Simulation summary

- SrInCl3 in Cmc21: HSE06 calculated band-gap energy 3.9 eV
- villiaumite (NaF), uniaxially strained by -2% along [110]: GW (G0W0@PBEsol) calculated band-gap energy 10.7 eV; vs experiment: unstrained NaF (Fm-3m): band gap = 11.5 eV
- MnTe in P63/mmc: HSE06 calculated band-gap energy 1.3 eV; vs experiment: MnTe (NiAs type, P63/mmc): band gap = 1.27 eV
- Lu₂Se₂ClF in Cmcm: rev-vdW-DF2 calculated band-gap energy 2.2 eV
- ordered In₀.₅Al₀.₅N in R3̄m, (0001) biaxial strain, ε = +2%: PBE0@PBE calculated band-gap energy 3.3 eV; vs experiment: In0.5Al0.5N (alloy, wurtzite, P63mc): optical gap = 2.56 eV (film, sputtered on sapphire, degenerate n-type 10^20-10^21 cm-3, Burstein-Moss shifted)
- CdInAlO₄ in Imma, +4.5% (001) biaxial strain, out-of-plane dimension fixed: HSE06@PBE calculated band-gap energy 2.4 eV
- TaBe₂ in Fd3̄m: GGA-PBEsol calculated band-gap energy 0.0 eV
- Zr2NbI6 in P-1: HSE06 calculated band-gap energy 0.7 eV